{"formula": "Ag2SnSbSe4", "sg": "P2/m, monoclinic", "xc": "PET-OMat-S (machine-learned potential)", "unit-cell volume (8 atoms) [Å³]": 191.4}
{"formula": "Heusler ScPd2Sn", "sg": "Fm-3m", "xc": "rev-vdW-DF2", "unit-cell volume [Å³]": 287.2, "number of atoms in the cell": 16}
{"formula": "CaZn2Sn2", "sg": "I4/mmm, tetragonal", "xc": "r²SCAN", "unit-cell volume [Å³]": 232.7, "number of atoms in the cell": 10}
{"formula": "NbWCN", "sg": "Cm", "xc": "LDA", "unit-cell volume [Å³]": 82.63, "number of atoms in the cell": 8}
{"formula": "Rb2ZrBi2", "sg": "Ibam, orthorhombic", "xc": "r²SCAN+rVV10", "unit-cell volume [Å³]": 891.2, "number of formula units Z": 4, "volume per atom [Å³]": 44.56}
{"formula": "ScAu2Zn2Ga2", "sg": "R-3m", "xc": "r²SCAN", "unit-cell volume (hexagonal axes) [Å³]": 363.7, "number of formula units Z": 3}
{"formula": "Nb2WMo2", "sg": "I4/mmm, tetragonal", "xc": "r²SCAN", "unit-cell volume [Å³]": 165.4, "number of atoms in the cell": 10}
{"formula": "Sr8Y3Cu8GaNb4O32", "sg": "Imm2, orthorhombic", "xc": "r²SCAN", "unit-cell volume (112 atoms) [Å³]": 1372}
{"formula": "MoPt2-type VPt2", "xc": "HSEsol+SOC", "unit-cell volume (Z = 2) [Å³]": 83.38, "volume per atom [Å³]": 13.90}
{"formula": "Ge3C", "sg": "R3m, rhombohedral", "xc": "LDA", "unit-cell volume (hexagonal axes) [Å³]": 200.4, "number of atoms in the cell": 12}
{"formula": "Sr2IrO3", "sg": "Immm, orthorhombic", "xc": "GGA-PBEsol", "unit-cell volume (Z = 2) [Å³]": 177.6}
{"formula": "Ba2SrWO6", "sg": "C2/m, monoclinic", "xc": "r²SCAN+D3(BJ)-ATM", "unit-cell volume [Å³]": 314.5, "number of formula units Z": 2}
{"formula": "CdZn3O4", "sg": "I-42m, tetragonal", "xc": "TPSS", "unit-cell volume (16 atoms) [Å³]": 210.3, "volume per atom [Å³]": 13.14}
{"formula": "Rh3Co4Ag", "sg": "Cm", "xc": "r²SCAN", "remark": "doubtful", "unit-cell volume [Å³]": 207.2, "number of formula units Z": 2, "volume per atom [Å³]": 12.95}
{"formula": "Li2BaSiS4", "sg": "I-42m, tetragonal", "xc": "r²SCAN0", "unit-cell volume [Å³]": 349.6, "number of formula units Z": 2}
{"formula": "Li2Be2PAs", "sg": "P4mm, tetragonal", "xc": "GGA-PBEsol", "unit-cell volume (6 atoms) [Å³]": 80.70, "volume per atom [Å³]": 13.45}
{"formula": "LiN3", "sg": "C2/m", "xc": "SCAN", "unit-cell volume [Å³]": 84.56, "number of atoms in the cell": 8}
{"formula": "Li2Ni4As3P", "sg": "Amm2, orthorhombic", "xc": "PET-OMat-S (machine-learned potential)", "unit-cell volume [Å³]": 298.4, "number of atoms in the cell": 20}
{"formula": "Ho5Eu3Rh2Cd2", "sg": "F-43m, cubic", "xc": "PBE+U", "unit-cell volume (96 atoms) [Å³]": 2708}
{"formula": "C", "sg": "Fd-3m, cubic", "xc": "PET-OMat-S (machine-learned potential)", "unit-cell volume [Å³]": 45.65, "number of atoms in the cell": 8}
{"formula": "hcp Ru", "sg": "P63/mmc", "xc": "GGA-PBE", "unit-cell volume [Å³]": 27.43, "number of atoms in the cell": 2}
{"formula": "Al5Bi2AsSb2", "sg": "R3m, rhombohedral", "xc": "optB88-vdW", "unit-cell volume (hexagonal axes, Z = 3) [Å³]": 893.6}
{"formula": "Rb2TiSiO5", "sg": "C2/m, monoclinic", "xc": "r²SCAN", "unit-cell volume (36 atoms) [Å³]": 700.6}
{"formula": "Cu2VS4", "sg": "P-42m, tetragonal", "xc": "optB88-vdW", "unit-cell volume [Å³]": 147.8, "number of formula units Z": 1}